First-principles data

MACE-MPA-0 (machine-learned potential) predicts that WNbMo2 (Fm-3m) has a unit cell volume of 262.4 Å³ and a number of formula units Z of 4. PET-OMAD-S (machine-learned potential) predicts that orthorhombic ZrN (#71) has a unit cell volume of 47.11 Å³ and a number of formula units Z of 2. SevenNet-l3i5 (machine-learned potential) predicts that rhombohedral HfAl2SrO6 (#155) has a unit-cell volume (hexagonal axes, 30 atoms) of 310.6 Å³ and a volume per atom of 10.35 Å³. LDA predicts that orthorhombic AlZnMg6 (#38) has a cell volume of 312.8 Å³ and a number of formula units Z of 2. r²SCAN predicts that hexagonal SnPdEr (#189) has a unit cell volume (Z = 3) of 191.0 Å³. PET-MAD-S 1.6 (machine-learned potential) gives Pd2CuSn (Pmmm) a cell volume V (Z = 4) of 247.9 Å³. r²SCAN predicts that triclinic Al9Pt3Ir3W2Mo7 (#1) has a cell volume V (24 atoms) of 362.1 Å³. HSE06 gives tetragonal In2Ag2Y (#139) a unit-cell volume (Z = 2) of 232.3 Å³. r2SCAN+D3(BJ) gives AlSe (P63/mmc) a unit cell volume of 79.06 Å³ and a number of atoms in the cell of 4. GFN1-xTB (tight binding) predicts that InGa5As5Sb (P3m1) has a volume of the conventional unit cell of 300.1 Å³, a number of atoms in the cell of 12 and a volume per atom of 25.01 Å³. PET-MAD-S 1.6 (machine-learned potential) predicts that cubic In5CuS8 (#216) has a cell volume of 1233 Å³ and a number of formula units Z of 4. r²SCAN predicts that Al2MoO5 (P-1) has a volume of the unit cell (Z = 4) of 329.9 Å³ and a volume per atom of 10.31 Å³. LDA predicts that 3R-MoSSe has a cell volume (hexagonal axes, Z = 3) of 164.4 Å³ and a volume per atom of 18.26 Å³. r2SCAN+rVV10 gives Ta2WO8 (Cmcm) a volume of the unit cell of 608.1 Å³ and a number of atoms in the cell of 44. r2SCAN+rVV10 gives triclinic PtRu3W2 (#1) a unit cell volume (Z = 1) of 87.05 Å³. r²SCAN predicts that tetragonal Be2La3P4N11 (#100) has a unit cell volume of 491.6 Å³ and a number of atoms in the cell of 40.